According to r²SCAN+rVV10, RbNiIO6 (P312) has a unit cell volume (9 atoms) of 134.9 Å³.

At the r²SCAN level, TiNbBe4 (F-43m) shows a unit cell volume of 271.7 Å³ and a number of formula units Z of 4.

At the PET-MAD-S 1.6 (machine-learned potential) level, CuPb4Se4S4 (R3m) shows a unit cell volume (hexagonal axes, 39 atoms) of 1036 Å³ and a volume per atom of 26.57 Å³.

According to r²SCAN, MnFe3Co4 (Im-3m) has a unit cell volume of 184.0 Å³, a number of atoms in the cell of 16 and a volume per atom of 11.50 Å³.

According to SevenNet-0 (machine-learned potential), YNbO4 (P2_1) has a unit cell volume (12 atoms) of 150.0 Å³ and a volume per atom of 12.50 Å³.

At the r²SCAN level, BaTiN2 (I-42d) shows a unit cell volume of 273.1 Å³ and a number of atoms in the cell of 16.

At the MS2 level, orthorhombic ZnSb (Pbca) shows a unit cell volume (Z = 8) of 379.0 Å³.

At the r²SCAN+U level, Ce4U2O11 (C2) shows a unit cell volume (34 atoms) of 502.9 Å³ and a volume per atom of 14.79 Å³.

According to vdW-DF3-opt2, distorted-rutile NbO2 (I4_1/a) has a unit cell volume (96 atoms) of 1132 Å³.

According to DFT-LDA, PbZnS2 (P3m1) has a unit cell volume of 100.4 Å³ and a number of atoms in the cell of 4.

According to HSE, MgSn2S2Se (Immm) has a unit cell volume (12 atoms) of 279.3 Å³.

According to optPBE-vdW, Y2MnAl4Ge2 (I4/mmm) has a unit cell volume of 344.8 Å³ and a number of atoms in the cell of 18.

According to HSE06+D3(BJ), Pd5SnSe2 (I4/mmm) has a unit cell volume of 266.0 Å³, a number of formula units Z of 2 and a volume per atom of 16.62 Å³.

At the GGA-PBEsol level, LaCmBr6 (P-6) shows a unit cell volume of 234.3 Å³ and a number of atoms in the cell of 8.

At the rVV10 level, AlGa3Sn4Te4 (Pm) shows a unit cell volume of 405.0 Å³ and a number of formula units Z of 1.

At the r²SCAN level, rock-salt PbTe (Fm-3m) shows a unit cell volume (8 atoms) of 279.8 Å³.